DFT results

formula & space group & method & remark & decomposition energy (negative if stable) [meV atom⁻¹] \\
\hline
Ca$_2$Pd$_2$Bi & #71 & r2SCAN+rVV10 & with spin-orbit coupling & 56 \\